Calculated properties

We ran PBEsol on TiCr3Ge2C2 [P3m1] and found that its unit-cell volume (8 atoms) is 90.64 Å³.
We ran r2SCAN on BiPbSbTe4 [#119] and found that its unit-cell volume (14 atoms) is 502.1 Å³.
When IrNi [#141] is calculated with PBE, the unit-cell volume (8 atoms) is 101.6 Å³.
When PdCu2O3 [#131] is calculated with r2SCAN+U, the unit-cell volume (Z = 2) is 136.9 Å³.